With DFT (r2SCAN), we obtain for Ce$_{3}$(BO$_{3}$)S$_{3}$ [P$\bar{1}$, no. 2] an E$_{f}$ of -2.86 eV atom⁻¹.